Task: estimate the r2SCAN result for the (001) face of tetragonal BaY2PtO5 (P4/mbm) (half a plane of O termination above BaPt, from the bulk band edges).
Answer: surface ionisation energy 4.56 eV

Task: estimate the r2SCAN with HSE06 band edges result for N on O's site in high-pressure clinoenstatite (MgSiO3) (C2/c) (site 8f at 0.15 0.44 0.58) (remark: further charges may be stable).
Answer: ZPL energy for electron capture by the 0 charge state 4.07 eV, lattice relaxation energy for electron capture by the 0 charge state 1.38 eV, average phonon energy for electron capture in charge state 0 89 meV, Huang–Rhys factor S (lower bound, electron capture, q = 0) 15.6, classical energy barrier to non-radiative electron capture by the defect in charge state 0 1.31 eV and photoluminescence peak energy for radiative recombination of a conduction-band electron with the defect in charge state 0 2.69 eV